Computed values

When Ac3PuO7 (Cmcm) is calculated with r2SCAN+U, the conventional cell volume (44 atoms) is 770.4 Å³.
When Al$_4$RhLa$_2$Si$_2$ (I4/mmm) is calculated with DFT-r2SCAN, the unit cell volume is 367.6 Å³ and the number of formula units Z is 2.
When Ga$_2$InN$_3$ (P3m1) is calculated with DFT (LDA), the unit cell volume is 74.35 Å³, the number of atoms in the cell is 6 and the volume per atom is 12.39 Å³.
We ran PET-OMat-S (machine-learned potential) on PdSi (Pm-3m) and found that its unit-cell volume is 28.55 Å³ and its number of atoms in the cell is 2.
We ran r2SCAN+D3(BJ)-ATM+SOC on C$_2$H$_6$Hg (P2$_1$/c) and found that its conventional cell volume (Z = 2) is 194.4 Å³.
When body-centered tetragonal ZnO is calculated with DFT-PBEsol, the conventional cell volume (8 atoms) is 99.27 Å³ and the volume per atom is 12.41 Å³.
We ran r2SCAN+rVV10 on Ga$_2$CoLa$_5$ (Pbam) and found that its conventional cell volume (16 atoms) is 455.5 Å³ and its volume per atom is 28.47 Å³.
When Al$_5$PdCo$_4$ (P4/mmm) is calculated with DFT-r2SCAN, the unit cell volume is 118.6 Å³ and the number of atoms in the cell is 10.
When FeSi$_2$O$_6$ (C2/c) is calculated with r2SCAN+U+rVV10, the conventional cell volume (72 atoms) is 853.9 Å³.
When WHfS$_2$Te$_2$ (P3m1) is calculated with r2SCAN+rVV10, the volume of the conventional unit cell is 142.0 Å³, the number of atoms in the cell is 6 and the volume per atom is 23.67 Å³.
We ran SevenNet-0 (machine-learned potential) on Sc$_4$ZnMgO$_8$ (F-43m) and found that its unit cell volume is 686.7 Å³ and its number of formula units Z is 4.
When Co5O6(OH)4 (Pnma) is calculated with r2SCAN+U, the unit cell volume (Z = 4) is 570.8 Å³.